DFT results

With r²SCAN+rVV10, we obtain for InAtBr in Cm a formation energy of -0.6 eV atom⁻¹.
With DFT (r2SCAN), we obtain for SnCuYS3 in P21/m an electron Fröhlich parameter α_e of 1.65, an electron polaron stabilization energy of 51 meV, an e⁻ polaron eff. mass of 1.2 mₑ, a hole Fröhlich parameter α_h of 1.56, an E_bind of the hole polaron of 48 meV and a hole polaron effective mass of 1.2 mₑ.
Calculations on KBi(SO4)Cl2 in P212121 with DFT (r2SCAN) yield a ΔE_hull of 0.0 meV/atom, a cohesion energy of 3.87 eV atom⁻¹, a ρ_calc of 3.85 g cm⁻³ and a DFT+SOC formation energy of -1.588 eV atom⁻¹.
Calculations on RbWO2F3 in Imma with DFT (r2SCAN) yield a calculated lowest direct bandgap of 4.60 eV and a calculated band gap in the presence of spin-orbit coupling of 4.44 eV.
With DFT (PBEsol), we obtain for MoMnC in P21/c a G-modulus of 115 GPa and an E of 298 GPa.
With DFT (r2SCAN), we obtain for NiVCaAs2 in I-4m2 (cell parameters taken from SrVNiAs2) a lowest optical phonon frequency at Γ (imaginary shown as negative) of 75.30 1/cm.
Calculations on GeTe2 in P21/c with rVV10 yield a V/N of 33 Å³/atom.
With DFT (r2SCAN), we obtain for Ba3Au2Sn3 in Cmcm an occupation n_5p per Sn atom of 3.5 and a centre of gravity of the occupied Sn 5p states with respect to the Fermi energy of -1.70 eV.
With DFT (r2SCAN), we obtain for Sn2CaBa2N2 (110) in P21/m a surface energy γ of 0.5 J/m².
With DFT (r2SCAN), we obtain for gamma-TiH in P42/mmc a Ti 3d projected DOS at the Fermi level (states/eV per Ti atom) of 0.82 and a H 1s projected DOS at the Fermi level (states/eV per H atom) of 0.004.
With DFT (r2SCAN), we obtain for AlCo2Zr2 in P4/mbm a C_abs/V of a small sphere in water (400–700 nm) of 12 μm²/μm³ and a C_abs/V of a small sphere in water (700–1350 nm) of 4.3 μm²/μm³.
Calculations on AlPdTh in P-62m with DFT (LDA) yield a G-modulus of 46 GPa and an E of 122 GPa.
Calculations on BiRuAs (010) in P21/c (6.4 Å thick layer) with SG4 (remark: doubtful: it includes the strain energy of another functional's geometry) yield a surface energy γ of 1.1 J/m².
With DFT (r2SCAN), we obtain for ordered Ba0.5Ca0.5Rh2In in P2/m (+3.6% biaxial strain in (001), no Poisson relaxation) a density of states N(E) averaged over approximately E_F ± 0.2 eV of 0.728 states/eV per atom and a mean in-plane normal stress in the tension-positive convention of 4.817 GPa.
With r²SCAN + SOC, we obtain for SnCrLaO6 in P-31c a net spin magnetization of 0.10 T.
With DFT (PBEsol), we obtain for neutral V(Pt) (site 3 of 5) in Zn3AgPt12 in P4/mmm (32-atom supercell) a density of states N(E) averaged over approximately E_F ± 0.4 eV of 0.774 states/eV per atom.